DFT results

rev-vdW-DF2 gives InSbSe3 (space group R3m) a total spin moment per formula unit of 0.00 μB.

r2SCAN gives AgO3Pd (space group #65) a total magnetic moment of 0.32 μB per formula unit.

PBE gives C15 GdFe2 (space group Fd-3m) a net moment of 3.62 μB per formula unit.

r2SCAN+rVV10 gives Tl2InTaS4 (space group I-42m) a total magnetic moment per formula unit of 0.00 μB.

LDA predicts that Fe3Ga2InNb3Ni3 (space group #44) (remark: another spin order may be lower) has a magnetic moment per formula unit of 3.72 μB.

r2SCAN gives CeGeNNi (space group #129) a total magnetic moment of 0.00 μB/formula unit.

r2SCAN predicts that Ag3Al2La3 (space group #63) has a net moment per formula unit of 0.00 μB.

PBE gives Co2NiPt (space group #65) (remark: another spin order may be lower) a total spin moment of 4.42 μB/formula unit.

r2SCAN predicts that Al4CdO7 (space group #15) has a magnetic moment per formula unit of 0.00 μB.

r2SCAN+rVV10 gives NH4TiOF3 (space group Pma2) a magnetic moment of 0.00 μB per formula unit.

r2SCAN gives HfNi2O4 (space group #88) a magnetic moment per formula unit of 0.00 μB.

r2SCAN+rVV10 predicts that GaMn3RuSb5 (space group #156) has a net magnetic moment of 7.47 μB per formula unit.

r2SCAN gives O6SSr2Zn (space group #29) a net magnetic moment of 0.00 μB per formula unit.

r2SCAN gives MnPd2 (space group Pnma) a net magnetic moment of 0.00 μB/formula unit.

r2SCAN predicts that GaN2Ti4 (space group #63) has a net moment per formula unit of 0.00 μB.

PBEsol gives Cd2MnS3 (space group #44) (remark: another spin order may be lower) a magnetic moment per formula unit of 5.00 μB.

PBE predicts that MnOs2Si (space group #225) has a magnetic moment of 0.00 μB per formula unit.

r2SCAN predicts that HfRuSi (space group #46) has a magnetic moment of 0.00 μB/formula unit.

r2SCAN+rVV10 gives Ag3InI6 (space group P21) a net magnetic moment of 0.00 μB per formula unit.

MS-PBEl predicts that Heusler Co2GaMn has a magnetic moment of 4.12 μB/formula unit.

r2SCAN gives AlGe7Li (space group #215) a net magnetic moment of 0.00 μB/formula unit.

r2SCAN predicts that Co2Ni5In (space group I4/mmm) (remark: the magnetic order is undecided) has a net magnetic moment per formula unit of 6.42 μB.

r2SCAN gives GaN4SbZn2 (space group #82) a net moment per formula unit of 0.00 μB.

r2SCAN gives Mn2NP2Sr2 (space group #12) a net magnetic moment of 0.00 μB/formula unit.

BEEF-vdW gives MnRbSb (space group #129) a magnetic moment of 0.00 μB/formula unit.

PBEsol gives plutonium monoantimonide (space group #123) (remark: other calculations of this phase find no net moment) a total magnetic moment of 5.82 μB/formula unit.

PBE gives CoFe (space group #221) a net moment of 4.53 μB/formula unit.

r2SCAN predicts that Cs3F5Mn (space group #127) (remark: another spin order may be lower) has a net magnetic moment of 5.00 μB/formula unit.

r2SCAN gives beta-ErLiO2 (remark: 4f moments left out) a magnetic moment of 0.00 μB per formula unit.

PBE0@PBE gives antifluorite potassium hexachlororhenate (remark: other calculations of this phase find no net moment) a magnetic moment of 3.00 μB per formula unit.

r2SCAN gives In2MoO3 (space group P-1) (remark: the magnetic order is undecided) a total spin moment of 0.00 μB/formula unit.

MS2 gives YbAgGe (space group P-62m) a net moment per formula unit of 0.16 μB.